Ir4NbTa3La2 in C222 / OFR2 / unit cell volume (20 atoms) 418.4 Å³ / volume per atom 20.92 Å³
CdZrHfC in Amm2 / PBEsol / unit cell volume 270.2 Å³ / number of formula units Z 4
ZnSe in P63mc / LDA / cell volume (Z = 10) 433.9 Å³ / volume per atom 21.69 Å³
carbon dioxide (CO2) in P42/mnm / SevenNet-l3i5+D3(BJ) (machine-learned potential) / unit-cell volume (6 atoms) 86.04 Å³
Al4Zn3Ba in P4/mmm / LDA / conventional cell volume (8 atoms) 153.5 Å³ / volume per atom 19.19 Å³
Ag2SeS in Cm / HSE06 (remark: doubtful: it relaxed to a cell whose proportions differ from the given one's by over 8%) / volume of the conventional unit cell 175.7 Å³ / number of formula units Z 2
MoLi2S4 in Fd-3m / HSE06 / unit cell volume (56 atoms) 1129 Å³
AuPb2RbO4 in P4mm / HSE06 / unit cell volume (Z = 1) 220.2 Å³
IrY3Si3 in C2/m / r2SCAN / conventional cell volume 565.6 Å³ / number of atoms in the cell 28
Mg3La2Ba in P4/mmm / r2SCAN / unit-cell volume (6 atoms) 207.8 Å³
GaLaTe3 in Pnma / r²SCAN+rVV10 / conventional cell volume (20 atoms) 574.4 Å³ / volume per atom 28.72 Å³
Al3ZnSc3Si2 in P-62m / PBEsol / unit cell volume (Z = 1) 151.5 Å³
SnIn in P-6m2 / rMS-RPBEl / cell volume V 53.24 Å³ / number of atoms in the cell 2 / volume per atom 26.62 Å³
CdFeCl4 in P-42c / r²SCAN+U+rVV10 / unit cell volume 323.3 Å³ / number of formula units Z 2 / volume per atom 26.94 Å³
ZnTcSc2 in Fm-3m / PBEsol / unit cell volume 270.9 Å³ / number of formula units Z 4 / volume per atom 16.93 Å³
Nb5TaO15 in P1 / PBEsol / unit cell volume 266.8 Å³ / number of atoms in the cell 21